Computed values

| crystal | space group | method | result |
|---|---|---|---|
| barium hexafluorosilicate | R-3m, No. 166 | r²SCAN | average partial charge on barium by Bader partitioning 1.79 e; average partial charge on silicon by Bader partitioning 3.42 e; average partial charge on fluorine by Bader partitioning -0.87 e |
| EuOsRhSi2 | I-4m2 | r²SCAN | average partial charge on europium by Bader partitioning 1.43 e; average partial charge on osmium by Bader partitioning -1.52 e; average partial charge on rhodium by Bader partitioning -0.96 e; average partial charge on silicon by Bader partitioning 0.53 e |
| CsCu2Mn3Te6 | C2/m | r2SCAN+rVV10 | average partial charge on cesium by Bader partitioning 0.77 e; average partial charge on copper by Bader partitioning 0.15 e; average partial charge on manganese by Bader partitioning 0.96 e; average partial charge on tellurium by Bader partitioning -0.66 e |
| ordered AgI0.5Cl0.5 | I-42d, No. 122 | r2SCAN+rVV10 | average partial charge on silver by Bader partitioning 0.46 e; average partial charge on iodine by Bader partitioning -0.33 e; average partial charge on chlorine by Bader partitioning -0.59 e |
| Mg2Pt2Zn3 | C2/m, No. 12 | r²SCAN | average partial charge on magnesium by Bader partitioning 1.60 e; average partial charge on platinum by Bader partitioning -1.80 e; average partial charge on zinc by Bader partitioning 0.13 e |
| RhPdZn6 | P4/mmm, No. 123 | r²SCAN | average partial charge on rhodium by Bader partitioning -0.70 e; average partial charge on palladium by Bader partitioning -0.62 e; average partial charge on zinc by Bader partitioning 0.22 e |
| Pt7ZnSi2 | I4/mmm, No. 139 | r²SCAN | average partial charge on platinum by Bader partitioning -0.60 e; average partial charge on zinc by Bader partitioning 0.81 e; average partial charge on silicon by Bader partitioning 1.69 e |
| CuAu5Zn6 | Immm, No. 71 | r²SCAN | average partial charge on copper by Bader partitioning -0.01 e; average partial charge on gold by Bader partitioning -0.67 e; average partial charge on zinc by Bader partitioning 0.56 e |
| Ca3Pd2Si2 | Pbcm, No. 57 | r²SCAN | average partial charge on calcium by Bader partitioning 1.36 e; average partial charge on palladium by Bader partitioning -1.15 e; average partial charge on silicon by Bader partitioning -0.89 e |
| RbVBr3 | P63cm | r2SCAN+U+rVV10 | average partial charge on rubidium by Bader partitioning 0.88 e; average partial charge on vanadium by Bader partitioning 1.33 e; average partial charge on bromine by Bader partitioning -0.73 e |
| C9H6Cl4N4O2 | P-1 | r2SCAN+rVV10 | average partial charge on carbon by Bader partitioning 0.65 e; average partial charge on hydrogen by Bader partitioning 0.43 e; average partial charge on oxygen by Bader partitioning -1.20 e; average partial charge on nitrogen by Bader partitioning -1.32 e; average partial charge on chlorine by Bader partitioning -0.20 e |
| ZnCo2SbO6 | P1 | r2SCAN+U | average partial charge on zinc by Bader partitioning 1.40 e; average partial charge on cobalt by Bader partitioning 1.50 e; average partial charge on antimony by Bader partitioning 3.01 e; average partial charge on oxygen by Bader partitioning -1.23 e |
| Rh7Sn | Fm-3m, No. 225 | r²SCAN | average partial charge on rhodium by Bader partitioning -0.14 e; average partial charge on tin by Bader partitioning 0.95 e |
| Ga2TiF6 | P-3m1, No. 164 | r2SCAN+U+rVV10 | average partial charge on gallium by Bader partitioning 0.88 e; average partial charge on titanium by Bader partitioning 2.59 e; average partial charge on fluorine by Bader partitioning -0.72 e |
| BaSnOS | Pbcm, No. 57 | r2SCAN+rVV10 | average partial charge on barium by Bader partitioning 1.51 e; average partial charge on tin by Bader partitioning 1.11 e; average partial charge on oxygen by Bader partitioning -1.36 e; average partial charge on sulfur by Bader partitioning -1.26 e |
| Rh7Pd | Fm-3m, No. 225 | r²SCAN | average partial charge on rhodium by Bader partitioning 0.01 e; average partial charge on palladium by Bader partitioning -0.04 e |
| C2H18N18 | P-1, No. 2 | r2SCAN+rVV10 | average partial charge on carbon by Bader partitioning 1.46 e; average partial charge on hydrogen by Bader partitioning 0.45 e; average partial charge on nitrogen by Bader partitioning -0.61 e |
| Ni5Te | P-62m | r²SCAN | average partial charge on nickel by Bader partitioning -0.02 e; average partial charge on tellurium by Bader partitioning 0.10 e |
| Ca2Au5Si2 | P4/mmm, No. 123 | r²SCAN | average partial charge on calcium by Bader partitioning 1.46 e; average partial charge on gold by Bader partitioning -0.78 e; average partial charge on silicon by Bader partitioning 0.49 e |
| Ca2Rh3Cu | R-3m, No. 166 | r²SCAN | average partial charge on calcium by Bader partitioning 1.33 e; average partial charge on rhodium by Bader partitioning -0.81 e; average partial charge on copper by Bader partitioning -0.24 e |
| MoNi2Rh | Pmmn | r²SCAN | average partial charge on molybdenum by Bader partitioning 0.88 e; average partial charge on nickel by Bader partitioning -0.16 e; average partial charge on rhodium by Bader partitioning -0.56 e |
| SrIrGe2 | Cmcm, No. 63 | r²SCAN | average partial charge on strontium by Bader partitioning 1.38 e; average partial charge on iridium by Bader partitioning -1.25 e; average partial charge on germanium by Bader partitioning -0.07 e |
| V6CN3 | R3 | r²SCAN | average partial charge on vanadium by Bader partitioning 1.18 e; average partial charge on carbon by Bader partitioning -1.86 e; average partial charge on nitrogen by Bader partitioning -1.74 e |
| Ag2MgAlS4 | I-4, No. 82 | r²SCAN | average partial charge on silver by Bader partitioning 0.49 e; average partial charge on magnesium by Bader partitioning 1.67 e; average partial charge on aluminum by Bader partitioning 2.35 e; average partial charge on sulfur by Bader partitioning -1.25 e |